PBE predicts that NaCl-type tin antimonide (wavelength: 633, thickness: 10) has a smallest eigenvalue of the plasma frequency tensor of 8.67 eV, a transparency bandwidth above the lowest plasmon energy of 0.00 eV, a spectral reflectance at 633 nm of 88 %, a quasi-static Q_LSPR (−ε1/ε2) at 633 nm of 2.29, a lightness L* of 95 and a CIELAB a* of 0.00.
PBEsol gives LiCaGa in Pnma (wavelength: 350, thickness: 10) a smallest eigenvalue of the plasma frequency tensor of 3.43 eV, an Ep,mid/Ep,max of the three principal plasma energies of 0.99, a spectral reflectance at 350 nm of 38 %, a quasi-static Q_LSPR (−ε1/ε2) at 350 nm of 0.34, a lightness L* of 86 and a CIELAB a* of -1.
r2SCAN+rVV10 gives Ba3Ca2Au2Te2 in R-3m, No. 166 a smallest eigenvalue of the plasma frequency tensor of 0.98 eV and a solar absorptivity of a planar surface of 58 %.
r2SCAN predicts that Li15Cu8Si8 in R-3m, No. 166 has a smallest eigenvalue of the plasma frequency tensor of 4.63 eV, a solar absorptivity of a planar surface of 31 %, a quasi-static Q_LSPR (−ε1/ε2) at 532 nm of 0.00, a spectral reflectance at 532 nm of 5 %, a visible light transmittance of a film 10 nm thick of 86 % and a polarization-dependent reflectance difference (532 nm) of 0 points.